Simulation summary

amorphous Al56Si30Ti14 oxide
functional: r2SCAN
remark: a learned potential made the glass
static dielectric constant: 7.90

Ag3PO4(100) covered by Ba2SnO4(001)
functional: r2SCAN+rVV10
work of separation: 0.926 J/m²
shortest distance across: 2.19 Å
interface dipole: -2.31 eV

Sc2PuI6 (C2/m)
functional: r2SCAN+rVV10
mean electron mass: 5.50 m_e

C7H6P2 (P21)
functional: rVV10
remark: doubtful
hole mass (harmonic mean over directions): 3.238 m_e